Computed values

[r2SCAN] Sc8AsP3Te3 (R-3m): mean interband ε2 from 800 to 2500 nm = 11
[r2SCAN+rVV10] amorphous Si-B-O-N (cation ratio Si:B = 70:30, N/(N+O) = 0.31) (remark: a learned potential made the glass): harmonic heat capacity (100 K) = 0.240 J/(g K), harmonic heat capacity (150 K) = 0.394 J/(g K), harmonic heat capacity (200 K) = 0.532 J/(g K), harmonic heat capacity (250 K) = 0.651 J/(g K), harmonic heat capacity (300 K) = 0.754 J/(g K), harmonic heat capacity (400 K) = 0.915 J/(g K)
[r2SCAN] CuAsSe (P-3m1): elastic constant (C11) = 96.8 GPa, elastic constant (C12) = 69.8 GPa, elastic constant (C13) = 42.6 GPa, elastic constant (C33) = 137 GPa, elastic constant (C44) = 26.1 GPa, elastic constant (C14) = -8.4 GPa
[PET-OMAD-S (machine-learned potential)] Cd3SeTe2 (C222): bulk modulus = 49 GPa
[HSE06] Cs3CrSe2S2 (Fmm2): computed least direct gap = 1.33 eV
[r2SCAN+rVV10 with HSE06 band edges] rock salt-structured MgO(110) covered by Ir(111): electron barrier = 3.37 eV
[r2SCAN and r2SCAN+rVV10] Cs2P2S6 (Immm): electronic permittivity = 3.64, ionic permittivity = 1.71, refractive index = 1.91, birefringence = 0.212, reflectance below the gap = 0.097, electronic polarisability = 32.8 Å³ per formula unit
[r2SCAN+rVV10] C42H18F8O4 (P-1): mean Bader charge (C) = 0.20 e, mean Bader charge (H) = 0.09 e, mean Bader charge (O) = -1.16 e, mean Bader charge (F) = -0.67 e
[r2SCAN shifted to the HSE06 gap] CuMo3O10·H2O (Pnma): onset of direct absorption at 1 per μm = 3.56 eV, computed onset above band gap = 0.00 eV, onset of direct absorption at 10 per μm = 3.95 eV, direct absorption at 589 nm = 0.00 per μm, efficiency of an ideal solar cell 0.5 μm thick by direct absorption = 1.0 %
[r2SCAN] SrCuSn2Si (I4mm), same cell size and shape as SrPtSn2Si: lowest optical phonon at the zone centre (negative if imaginary) = 82.19 cm⁻¹
[r2SCAN+rVV10] amorphous Si-Al-O-N (cation ratio Si:Al = 76:24, N/(N+O) = 0.16) (remark: a learned potential made the glass): density = 2.614 g/cm³, Young's modulus = 103.987 GPa, mean coordination of the cations = 4.032, mean bond length = 1.682 Å, formation energy = -2.635 eV/atom
[r2SCAN + spin-orbit coupling] double perovskite La2ZnPtO6, holes: highest power factor over relaxation time (300 K) = 5.1 ×10¹⁰ W/(m K² s), highest power factor over relaxation time (600 K) = 8.1 ×10¹⁰ W/(m K² s), highest power factor over relaxation time (900 K) = 7.9 ×10¹⁰ W/(m K² s)